crystal & space group & theory & remark & result \\
\hline
LaMoO4 & I41/amd & MS0 & another spin order may be lower & magnetic moment per formula unit 1.00 μB \\
Li2CuN & P6/mmm & HSE06 & - & total spin moment per formula unit 0.00 μB \\
L10 CoPt & P4/mmm & r2SCAN & - & total magnetic moment 2.44 μB per formula unit \\
L21 MnRu$_2$Sb & - & OFR2 & other calculations of this phase find no net moment & net moment 4.04 μB/formula unit \\
ReGaGe & I4mm & r2SCAN & - & net moment 0.00 μB/formula unit \\
Ba3 Ir2 Mg1 O9 & P6$_3$/mmc & r2SCAN & the magnetic order is undecided & magnetic moment 4.00 μB per formula unit \\
Ga1 O8 V3 & P2$_1$/m & HSE06 & - & net moment 0.00 μB/formula unit \\
Ba2 H1 O2 Rh1 & Immm & r2SCAN & - & total spin moment 0.23 μB per formula unit \\
Heusler Rh$_2$MnGe & - & r²SCAN0 & - & total magnetic moment per formula unit 5.09 μB \\
L12 Fe3Ni & Pm-3m & r2SCAN & - & net magnetic moment 9.16 μB per formula unit \\
Al2 Ce1 Ga2 & I4/mmm & PBE & - & magnetic moment 0.72 μB/formula unit \\
Sb4 Zr5 & P6$_3$/mcm & r2SCAN & - & net moment m per formula unit 0.00 μB \\